Computed values

- CsTb(CO3)2 (C2/c): HSE06 (remark: 4f levels left out) calculated Eg 6.16 eV
- Ge0.622Mg0.378Te (R3m, No. 160), disordered solid solution: r²SCAN+rVV10 E_form -0.38 eV per atom
- tetragonal MgCaGe2P4 (I-4, No. 82): r²SCAN+SOC E_form -0.46 eV per atom
- orthorhombic TiNiRuZn (Pmmm, No. 47): r²SCAN stiffness matrix element C44 108 GPa, stiffness matrix element C55 125 GPa, stiffness matrix element C66 96.5 GPa
- orthorhombic LaYSi2 (Amm2, No. 38): r²SCAN E_form -0.81 eV per atom
- cubic FrPaTe3 (Pm-3m, No. 221): r²SCAN+SOC SOC-induced split-off energy of the valence band 0.46 eV, magnitude of the valence-band spin splitting 0.00 meV, k-linear spin-splitting coefficient of the valence band 0.00 eV Å, spin-splitting energy ΔE (CB) 0.00 meV, conduction band spin splitting parameter αc 0.00 eV Å
- cubic barium zinc tungstate (Fm-3m, No. 225), free carriers (electrons): r²SCAN+SOC maximum PF/τ at 300 K 17 ×10¹⁰ W/(m K² s), maximum PF/τ at 600 K 30 ×10¹⁰ W/(m K² s), maximum PF/τ at 900 K 32 ×10¹⁰ W/(m K² s)
- PtSe2 on GaSe: r²SCAN+rVV10 with HSE06 band edges conduction band lineup (PtSe2 measured from GaSe) -0.695 eV
- Li3Ag2 (P4/mmm): r²SCAN+rVV10 modulus of rigidity 10 GPa, E 26 GPa
- tetragonal VMn2Pd9 (P4/mmm, No. 123): r²SCAN number of electrons in occupied 3d states per V atom 3.6, normalized first moment of the occupied V 3d projected density of states about EF -2.01 eV, number of electrons in occupied 3d states per Mn atom 5.4, normalized first moment of the occupied Mn 3d projected density of states about EF -2.96 eV, number of electrons in occupied 4d states per Pd atom 9.3, normalized first moment of the occupied Pd 4d projected density of states about EF -2.85 eV
- amorphous Ge26Se52Te22: r²SCAN+rVV10 (remark: a learned potential made the glass; its conductivities tend to be high) minimum thermal conductivity at 300 K (Cahill-Pohl model) 0.23 W/m·K, high-T Cahill-Watson-Pohl minimum thermal conductivity 0.23 W/m·K, vL 2.06 km s⁻¹, transverse speed of sound 1.11 km s⁻¹
- tetragonal MgIr2B2 (I4/mmm, No. 139): r²SCAN stiffness matrix element C11 371 GPa, stiffness matrix element C12 224 GPa, stiffness matrix element C13 150 GPa, stiffness matrix element C33 301 GPa, stiffness matrix element C44 98.5 GPa, stiffness matrix element C66 211 GPa
- rhombohedral CoAl3O6 (R3, No. 146): HSE06 calculated Eg^dir 4.88 eV, ρ_calc 4.63 g cm⁻³, energy above the convex hull of competing phases 31 meV/atom
- cubic Mg6MnS8 (Fm-3m, No. 225), T/K = 600: r²SCAN percentage ratio of third-order to harmonic forces under classical thermal sampling 25, 100 × τ_4ph⁻¹/τ_total⁻¹ for heat-carrying modes 15, coherence contribution to lattice thermal conductivity in percent 22
- rhombohedral ordered MgTe0.5Se0.5 (R3m, No. 160): r²SCAN lattice thermal conductivity along the a axis at 300 K from the Boltzmann transport equation with r2SCAN 14.13 W/m·K, lattice thermal conductivity along the b axis at 300 K (BTE, r2SCAN) 14.13 W/m·K, lattice thermal conductivity along the c axis at 300 K (BTE, r2SCAN) 11.32 W/m·K, phonon MFP at 50% of cumulative κL at 300 K from the Boltzmann transport equation with r2SCAN 98.1 nm, lattice contribution to the thermal conductivity at 300 K (directional average, single isotope per element, r2SCAN + BTE) 14.01 W/m·K, r2SCAN four-phonon scattering fraction for heat-carrying modes at 300 K 14.7 %
- cubic TiRe (Pm-3m, No. 221): r²SCAN interband part of Im ε(ω) at a photon energy of 3 eV 18, interband part of Im ε(ω) at a photon energy of 5 eV 15